Simulation summary

MgPd5 (Cmmm), at 4.5 GPa
functional: HSE06
density of states within about 0.2 eV of the Fermi level: 0.581 states/eV per atom

orthorhombic Co5Fe (Cmmm)
functional: HISS
density of states within about 0.2 eV of the Fermi level: 0.253 states/eV per atom
spin polarisation near the Fermi level: -18.64 %
largest spin moment on one atom: 3.546 μB

tetragonal Sn2HgNiY (I-4m2)
functional: HISS
density of states within about 0.2 eV of the Fermi level: 0.186 states/eV per atom

orthorhombic PtPd2MnO6 (Cmmm), +1.5% biaxial strain parallel to (001), zero out-of-plane strain
functional: r2SCAN
density of states within about 0.2 eV of the Fermi level: 0.383 states/eV per atom
spin polarisation near the Fermi level: -13.15 %
largest spin moment on one atom: 4.144 μB
energy relative to the unstrained cell: 6.869 meV/atom
mean in-plane stress, positive in tension: 6.355 GPa